{"compound": "enargite-type Cu3PS4", "system": "interstitial S, under the most favorable growth conditions for the defect", "method": "r²SCAN with HSE06 band edges", "remark": "further charges may be stable", "defect formation energy E^f for a mid-gap Fermi level [eV]": 2.60}
{"compound": "AgHg2TlS4", "space_group": "I-42m", "system": "Bi substitutional on Hg, with 25% bismuth", "method": "DFT (r2SCAN)", "lattice constant a [angstrom]": 5.982, "lattice constant c [angstrom]": 12.13, "⟨d_NN⟩ (dopant site, 4-fold coordination) [angstrom]": 2.720, "relative variation of the volume per atom [%]": 4.870}
{"compound": "Al3PAs2", "space_group": "I-4m2", "system": "biaxial ε_∥ = +0.8%, (110) plane", "method": "GFN1-xTB (tight binding)", "lowest Γ-point phonon frequency excluding acoustic modes (imaginary reported as negative) [cm⁻¹]": 62.28}
{"compound": "interface of SrTiO3 with KTaO3 on Sr0.5Pb0.5TiO3(001)", "method": "a dielectric-dependent hybrid with spin–orbit coupling", "remark": "this method failed a lab check: barrier for electrons", "ΔE_c (second layer relative to the first layer) [eV]": -0.086}